First-principles data

formula; symmetry; case; theory; remark; result; expt.
rhombohedral vanadium aluminium carbide; #160; -; DFT (r2SCAN); -; room-temperature resistivity 19.0 micro-ohm cm; V2AlC (MAX phase): resistivity = 25 μΩ cm (300 K, residual resistivity ratio 7.1)
In2Ga3Sn2; P-1; -; DFT (r2SCAN); -; "In 5s PDOS at EF (states/eV/In atom) 0.096; In 5p PDOS at EF (states/eV/In atom) 0.22; Ga 4s PDOS at EF (states/eV/Ga atom) 0.059; Ga 4p PDOS at EF (states/eV/Ga atom) 0.22; Sn 5s PDOS at EF (states/eV/Sn atom) 0.061; Sn 5p PDOS at EF (states/eV/Sn atom) 0.37"; -
cubic Cd₆ZrO₈; #225; -; r2SCAN+D3(BJ); -; "lowest zone-center optical phonon frequency (negative if imaginary) 56.85 cm^-1; extraordinary minus ordinary refractive index 0.000"; -
orthorhombic V₃Mn₄Ge; #47; -; DFT (r2SCAN); -; "CIELAB lightness 76; CIE a* 1; color parameter b* 1; chroma in the CIE L*a*b* colour space 1"; -
rhombohedral Ba₂LaRuO₆; #148; titanium atom occupying a lanthanum lattice site, 1 of 4 replaced; DFT-PBEsol; not the ground state; substitution energy E_sub 0.43 eV; -
tetragonal LaOF (100)/hexagonal YSF (101̄0) interface, lattice match 3; -; -; r2SCAN+rVV10 with HSE06 band edges; -; "hole barrier from LaOF into YSF 0.151 eV; electron barrier from YSF into LaOF 3.01 eV"; -
MnFe3Te4; P-42m; -; DFT (r2SCAN); -; net magnetization 0.02 μB/atom; -
tetragonal TaCrIr₂; #123; -; DFT (r2SCAN); -; "ηQ(Ta) 0.08; chromium electric field gradient (Vzz) -1.06 ×10²¹ V/m²"; -
RbC4O2N2H3S; C2/m; at 300 K; DFT (r2SCAN); -; "κph 0.98 W m-1 K-1; lattice thermal conductivity κl in the absence of isotopic disorder 1.0 W m-1 K-1; lattice thermal conductivity at a grain size of 100 nm 0.94 W m-1 K-1; phonon thermal diffusivity 0.64 mm²/s; heat capacity at constant volume (Cv) 1.52 MJ/(m³ K)"; -
trigonal VRuGe; #164; -; r2SCAN + SOC; -; "magnetocrystalline anisotropy energy per unit volume -1.11 MJ/m³; anisotropy energy E_ani -0.28 meV per magnetic atom; magnetization due to electron spin 0.15 T"; -
orthorhombic Mg₂MnAu₃Sb₃; #44; double counting: fixed, bands: r2scan, kelvin: 600; r2SCAN+DMFT at 600 K with no U on the anions and a fixed double counting; sensitive to the assumed scattering; S²σ (paramagnetic, DMFT, T = 600 K) 12.6 μW/(cm K²); -
ilmenite-type potassium metaantimonate; -; -; DFT (r2SCAN); without LO-TO splitting; highest-frequency Γ mode without LO–TO splitting 656 cm^-1; -
rhombohedral La₂Mg₃Zn; #166; -; DFT (r2SCAN); -; DOS at the Fermi level 0.63 per eV per atom; -
Zn2SbTe; Amm2; -; MACE-MPA-0 (machine-learned potential); -; mean atomic volume 23.9 Å^3/atom; -
tetragonal Nb₂Co₂Au; #127; -; r2SCAN + SOC; -; "Nb orbital magnetic moment (spin quantization axis along c) 0.000 Bohr magnetons; orbital moment μL of Nb for spins parallel to the a axis -0.002 Bohr magnetons; orbital moment μL of Co for spins parallel to the a axis 0.043 Bohr magnetons"; -
tetragonal Rb₂WSCl₅; #107; -; r2SCAN+U+rVV10; -; electron effective mass m* 3.20 m_0; -
amorphous (SiO₂)₀.₆₆₇(B₂O₃)₀.₁₃(TiO₂)₀.₂₀₃; -; -; r2SCAN+rVV10; a learned potential made the glass; "harmonic heat capacity at 100 K 0.280 J g⁻¹ K⁻¹; harmonic heat capacity at 150 K 0.426 J g⁻¹ K⁻¹; harmonic heat capacity at 200 K 0.549 J g⁻¹ K⁻¹; harmonic heat capacity at 250 K 0.652 J g⁻¹ K⁻¹; harmonic heat capacity at 300 K 0.740 J g⁻¹ K⁻¹; harmonic heat capacity at 400 K 0.876 J g⁻¹ K⁻¹"; -
tetragonal tetrasulphur dinitride; #102; -; r2SCAN+rVV10; -; "nitrogen electric field gradient (Vzz) 5.58 ×10²¹ V/m²; ηQ(N) 0.62; N quadrupolar coupling magnitude 2.76 MHz; highest-frequency N NQR line 2.49 MHz"; -
monoclinic lead titanium oxide; #13; -; DFT (r2SCAN); -; "phonon free energy Fph(50 K) 58 meV per atom; phonon free energy Fph(100 K) 55 meV per atom; phonon free energy Fph(200 K) 40 meV per atom; phonon free energy Fph(298 K) 16 meV per atom; phonon free energy Fph(600 K) -92 meV per atom; phonon free energy Fph(1000 K) -292 meV per atom"; -
ZnHfN2; P3m1; -; DFT (r2SCAN); -; calculated energy gap of the non-polar reference 1.93 eV; -
3C-carborundum; -; diffusion of the As_Si-Vac_Si complex, 1+ charge state; hybrid DFT (HSE06); "In r2SCAN the search met a form with two or more host atoms on other elements' sites, 2.7 eV under the path's top; The program warned of excitonic_instability at the lowest form or on the highest hop, so an electronic state may not be the lowest; At the highest saddle the closed shell isn't the lowest electronic state; If the spin changes on the way, to 2 unpaired electrons, the barrier in r2SCAN could be as low as 5.59 eV; If the spin changes on the way, to 2 unpaired electrons, the barrier in HSE06 could be as low as 6.25 eV; this method missed its lab check"; energy barrier for migration in three dimensions 6.99 eV; -
monoclinic BiInCl₄; #15; -; r2SCAN+rVV10; -; "density of states effective mass for electrons 1.2 m_0; effective density of states in the conduction band at 300 K 3.5e+19 cm⁻³; E_CB2 − E_CB1 0.33 eV; valence-band hole effective mass 1.5 m_0; valence band DOS mass 1.7 m_0; effective valence band density of states (300 K) 5.7e+19 cm⁻³"; -
tetragonal Zr₅TaZn₄; #123; -; DFT (r2SCAN); -; DOS at the Fermi level 0.57 per eV per atom; -
cubic TiC (100) on a tetragonal TiH₂ (101) substrate, lattice match 2; -; -; r2SCAN+rVV10; -; "interfacial work of separation 2.25 J m-2; smallest cross-interface atomic separation 1.95 Å; contact potential difference Φ(TiC) − Φ(TiH₂) 0.517 eV"; -
monoclinic Zr₂Ti₃Nb₂; #12; -; DFT (r2SCAN); -; "Zr 4d electron count per atom (filled states) 3.2; occupied Zr 4d band center relative to the Fermi level -1.53 eV; Ti 3d electron count per atom (filled states) 2.8; occupied Ti 3d band center relative to the Fermi level -1.17 eV; Nb 4d electron count per atom (filled states) 4.5; occupied Nb 4d band center relative to the Fermi level -1.41 eV"; -
Ti2InN; R-3m; -; MACE-MPA-0 (machine-learned potential); -; lowest zone-center optical phonon frequency (negative if imaginary) 86.59 cm^-1; -
orthorhombic ThSe₂ (101)/trigonal Te (101̄0) interface; -; -; r2SCAN+rVV10 with HSE06 band edges; -; "hole barrier from ThSe₂ into Te -1.18 eV; electron barrier from Te into ThSe₂ -0.54 eV"; -
hexagonal lanthanum oxysulphide; -; at 600 kelvin; DFT (r2SCAN); -; "upper cut-off frequency enclosing 50% of the integrated spectral thermal conductivity κ(ω) for 100 nm grains 76 cm^-1; upper cut-off frequency enclosing 90% of the integrated spectral thermal conductivity κ(ω) for 100 nm grains 153 cm^-1"; -
orthorhombic Zn₃MnS₄; #31; -; DFT (r2SCAN); -; "formation energy relative to the convex hull 78 meV per atom; cohesion energy 3.37 eV/atom; mass density 3.77 g/cm³"; -
amorphous C41Si39N13O7 at 2.547 g/cm³; -; -; r2SCAN+rVV10; "a learned potential made the glass; this method failed its lab check; its conductivities tend to be low"; "AF thermal conductivity at 100 K 0.448 W m-1 K-1; AF thermal conductivity at 150 K 0.702 W m-1 K-1; AF thermal conductivity at 200 K 0.882 W m-1 K-1; AF thermal conductivity at 250 K 1.01 W m-1 K-1; AF thermal conductivity at 400 K 1.20 W m-1 K-1; AF thermal conductivity at 500 K 1.25 W m-1 K-1"; -
BiGeSbO6; P312; -; DFT (r2SCAN); -; "rate of change of the band gap with pressure 14.0 meV/GPa; calculated band-gap deformation potential dE_g/d ln V -2.13 eV; calculated aV (lowest direct gap) -2.14 eV; bulk modulus (K) 153 GPa"; -
orthorhombic CdSiAsP; #24; oxygen atom occupying a phosphorus lattice site; r2SCAN with HSE06 band edges; further charges may be stable; "zero-phonon line energy E_ZPL for capture of a hole by the defect with charge -1 1.27 eV; lattice relaxation energy for hole capture by the -1 charge state 0.71 eV; mean energy of the phonons coupled to hole capture by a centre of charge -1 16 meV; S (Huang–Rhys, lower bound) for h⁺ capture at q = -1 44.8; classical activation barrier to radiationless hole capture at a centre of charge -1 0.11 eV; PL band maximum ħω_max for radiative capture of a VBM hole in charge state -1 0.55 eV"; -